Computed values

AlF8KSn2 in P-1
functional: r2SCAN
conduction-band effective mass: 1.10 m_0

AuBr2Cs2IRb2 in Cmmm
functional: rMS-RPBEl
conduction-band effective mass: 0.76 m_0

Mg2Na2O3 in P2_1/c
functional: r2SCAN
conduction-band effective mass: 0.39 m_0

AlAsO4 in F-43m
functional: PBEsol
conduction-band effective mass: 0.50 m_0

Cl8IPa2 in C2/m
functional: r2SCAN+rVV10
conduction-band effective mass: 4.00 m_0

Cr3O24P6Ti in P1
functional: r2SCAN+U
conduction-band effective mass: 5.20 m_0

Bi3Mn2O7 in P2_1
functional: r2SCAN+U
conduction-band effective mass: 1.30 m_0

Bi2Cs2InLi in Ibam
functional: r2SCAN+rVV10
conduction-band effective mass: 0.51 m_0